Computed values

r2SCAN+rVV10 run on tetragonal cadmium tin phosphide (110) on cubic indium phosphide (110) finished: ideal work of separation = 1.63 J/m², minimum distance across the interface d_min = 2.52 angstrom, interfacial dipole = 0.0419 eV
r²SCAN run on a-HfO2–MgO (65 mol% HfO2, 35 mol% MgO) (remark: a learned potential made the glass) finished: low-frequency dielectric constant = 17.238
DFT-LDA run on Fe5Ir4 in I4/mmm (remark: not the ground state) finished: theoretical energy gap = 0.00 eV
r²SCAN run on AsNiPd in P-62m finished: shear modulus of elasticity = 26.3 GPa, Young modulus = 75.0 GPa, ν = 0.42, calculated density = 9.64 g/cm^3, inverse volume compressibility = 166 GPa, universal anisotropy = 0.72 [experiment: AsNiPd (majakite): density = 10.42 g/cm³ (X-ray density)]